DFT results

Formula & Space group & Method & Result \\
\hline
Ta4W & I4/m & r²SCAN+SOC & unit cell volume (Z = 2) 175.9 Å³; volume per atom 17.59 Å³ \\
ZrSnO₄ & C2, no. 5 & PBEsol & conventional cell volume (24 atoms) 604.5 Å³ \\
epsilon-FeSi & P2₁3, no. 198 & rVV10 & conventional cell volume (Z = 4) 89.12 Å³ \\
Lu₅Y₅Pt₈Cu₂Sn₂Sb₈ & I4̄, no. 82 & r2SCAN & unit cell volume 2767 Å³; number of formula units Z 4 \\